[DFT-r2SCAN] Ta2Rh2Pt [C2/m]: unit cell volume (10 atoms) = 155.7 Å³, volume per atom = 15.57 Å³
[DFT-r2SCAN] BeHg3Te4 [Amm2]: conventional cell volume (16 atoms) = 512.4 Å³, volume per atom = 32.03 Å³